Simulation summary

## Mo$_2$NiGa (F$\bar{4}$3m)
PET-OMat-S (machine-learned potential) results
lowest q = 0 optical phonon frequency ν$_{opt}$ (minus sign if imaginary): 134.6 cm⁻¹

## BeZnGe$_2$As$_4$ (I$\bar{4}$2m), conduction-band electrons
r2SCAN+SOC results
remark: The undoped crystal's own electrons and holes change the coefficient by 10 μV/K or more up to 10¹⁸ per cm³ at 300 K, up to 10¹⁹ at 600 K and up to 10¹⁹ at 900 K, and the second set's often at heavier doping and lower temperature too. Those values hang on the gap, and on giving electrons and holes the same relaxation time. r2SCAN can close a real gap. HSE06 gives these bands a gap of 0.37 eV
thermopower at 600 K for a doping level of 1e+18 cm⁻³: -66 μV/K
thermopower at 600 K for a doping level of 1e+19 cm⁻³: -112 μV/K
thermopower at 600 K for a doping level of 1e+20 cm⁻³: -77 μV/K

## PoSbI (C2/m), Se substituting for I, 1 in 12
HSE06+D3(BJ) results
calculated largest spacing between adjacent energy levels near the Fermi level: 0.598 eV
calculated occupied-unoccupied gap: 0.000 eV

## Li$_2$BeF$_4$ (R$\bar{3}$)
HSE06 results
high-frequency dielectric constant: 1.74
refractive index: 1.32
birefringence magnitude: 0.005
below-gap reflectance: 0.019
high-frequency polarizability α$_∞$: 3.54 Å³ per formula unit
measured: refractive index = 1.3 (rhombohedral), size of the birefringence = 0.006 (rhombohedral)

## LiCa7Ge3H3 (Pnma), Pm on Ca's site, site 8d at 0.18 0.12 0.55, in the growth that favours it most
r2SCAN with HSE06 band edges results
charge-state +1 formation energy (E$_F$ at the VB maximum): -0.46 eV
charge-state 0 formation energy (E$_F$ at the VB maximum): 0.77 eV

## CaAgBiCl$_6$ (P$\bar{3}$1c)
r2SCAN+rVV10 results
ΔE$_{hull}$: 22 meV atom⁻¹
cohesive energy E$_c$: 3.37 eV per atom
D$_{calc}$: 3.90 g cm⁻³
formation energy per atom including spin-orbit coupling: -1.561 eV per atom

## CrAsSe3 (Pnma)
r2SCAN+rVV10 results
specific heat capacity at constant volume c$_V$ (T = 298 K): 0.323 J/g·K

## rhombohedral PtTe(0001)/monoclinic MoTe$_2$(001)
r2SCAN+rVV10 results
interfacial work of separation: 0.37 J/m^2
minimum atom–atom distance between film and substrate: 3.66 Å
ΔΦ (PtTe relative to MoTe$_2$): -0.04 eV

## YNbPt$_6$ (P4/mmm)
r²SCAN results
imaginary part of the interband dielectric function at 0.5 eV: 20
imaginary part of the interband dielectric function at 0.75 eV: 22
imaginary part of the interband dielectric function at 1 eV: 31
imaginary part of the interband dielectric function at 1.25 eV: 32
imaginary part of the interband dielectric function at 1.5 eV: 32
imaginary part of the interband dielectric function at 2 eV: 35

## Ca$_2$SCl$_2$ (P$\bar{3}$m1)
rVV10 results
remark: doubtful
m$_h$* (harmonic average over directions): 0.979 m₀

## FeAgSb6 (C2/m)
HSE06 results
calculated band gap: 0.00 eV

## MgZnCoF$_6$ (10$\bar{1}$0) surface (P$\bar{3}$1c), terminated by ZnF$_2$ (out of ZnCoF$_4$), with CoF$_2$ (out of ZnCoF$_4$) and Mg$_2$F$_4$ beneath
r2SCAN+U results
out-of-plane displacement of outer zinc atoms (positive away from the slab centre): -0.19 Å
out-of-plane displacement of outer fluorine atoms (positive away from the slab centre): 0.03 Å